* orthorhombic AcSi₃N₅ [P2₁2₁2₁]: r²SCAN formation energy relative to the convex hull 0.0 meV/atom, energy of cohesion 6.08 eV atom⁻¹, ρ_calc 5.74 g/cm3, formation energy E_f calculated with spin–orbit coupling (SOC) -1.473 eV atom⁻¹
* monoclinic Al₄TeSe₅ [C2]: GW (G0W0@HSE06) absorption edge at α = 10 μm⁻¹ 3.455 eV, reflectance at 589 nm 28.21 %, index of refraction at 589 nm 3.266, extinction coefficient k at 589 nm 0.003, index of refraction at 193 nm 2.925, extinction coefficient k at 193 nm 2.724
* rhombohedral Ag₂Cr₃TaS₈ [R3̄m]: r²SCAN absolute local spin moment on Cr including SOC 2.79 μ_B
* tetragonal Cu₂InGaSe₄ [I4̄]: r2SCAN + spin-orbit coupling (remark: The undoped crystal's own electrons and holes change the coefficient by 10 μV/K or more up to 10¹⁹ per cm³ at 600 K and up to 10²⁰ at 900 K, and the second set's often at heavier doping and lower temperature too. Those values, of which some even have their sign reversed, hang on the gap, and on giving electrons and holes the same relaxation time. r2SCAN usually makes a gap too narrow. HSE06 gives these bands a gap of 1.03 eV) intrinsic Seebeck coefficient at room temperature with DOS scattering -405 uV/K, intrinsic Seebeck coefficient at 600 K with DOS scattering -178 uV/K, intrinsic Seebeck coefficient at 900 K with DOS scattering -113 uV/K
* Ba2TeSe5 [Cm]: r2SCAN+rVV10 and r2SCAN (remark: signs depend on the cell's orientation) piezoelectric matrix element e11 (stress-charge form) -0.04 C m⁻², piezoelectric matrix element e12 (stress-charge form) -0.02 C m⁻², piezoelectric matrix element e13 (stress-charge form) 0.03 C m⁻², piezoelectric matrix element e15 (stress-charge form) 0.09 C m⁻², piezoelectric matrix element e24 (stress-charge form) -0.17 C m⁻², piezoelectric matrix element e26 (stress-charge form) 0.07 C m⁻²
* trigonal Ba₃CaMg₅Bi₆ [P31m], wavelength: 980, thickness: 1000, diameter: 20, bias: 1, gap: G0W0, bands: hse06: a photodiode's simulation (drift-diffusion, with G0W0's gap, HSE06's carriers and r2SCAN's spectrum) photodiode 3 dB bandwidth 14.95 GHz, QE (λ = 980 nm) 87 %, efficiency-bandwidth product 13.01 GHz, photodiode saturation current density 1853.7 A/cm²
* orthorhombic HoAgSe₂ [P2₁2₁2₁]: r²SCAN incompressibility 58 GPa
* amorphous SnO₂-SiO₂ (molar ratio 71:29): r2SCAN+rVV10 (remark: a learned potential made the glass) amorphous limit of thermal conductivity (Cahill–Pohl) at room temperature 0.92 W/m-K, high-temperature k_min from the Cahill model 1.0 W/m-K, speed of sound (longitudinal) 4.92 km/s, transverse acoustic velocity 2.67 km/s
* monoclinic CdZnTe₂ [Cm]: r2SCAN+rVV10 incompressibility 47 GPa
* tetragonal La₂Ir₂In [P4/mbm]: r²SCAN number of electrons in occupied 5d states per La atom 2.2, occupied La 5d band centre relative to E_F -2.64 eV, number of electrons in occupied 4f states per La atom 0.2, occupied La 4f band centre relative to E_F -1.67 eV, number of electrons in occupied 5d states per Ir atom 8.1, occupied Ir 5d band centre relative to E_F -2.21 eV
* monoclinic NaGaH₃BP₂O₁₀ [C2/c]: r²SCAN stiffness matrix element C11 127 GPa, stiffness matrix element C12 23.2 GPa, stiffness matrix element C13 24.8 GPa, stiffness matrix element C22 130 GPa, stiffness matrix element C23 73.7 GPa, stiffness matrix element C33 157 GPa
* monoclinic Ca₃MoO₆ [C2/m], holes: HSE06 + spin-orbit coupling (remark: The holes are so heavy that they may hop rather than move in bands, which the calculation assumes) thermoelectric power at 900 K and a carrier density of 1e+18 cm⁻³ 888 uV/K, thermoelectric power at 900 K and a carrier density of 1e+19 cm⁻³ 690 uV/K, thermoelectric power at 900 K and a carrier density of 1e+20 cm⁻³ 492 uV/K, thermoelectric power at 900 K and a carrier density of 1e+21 cm⁻³ 293 uV/K